According to r²SCAN, Se5Sn2 (space group C2/m, monoclinic) has a cell volume V of 424.7 Å³ and a number of atoms in the cell of 14.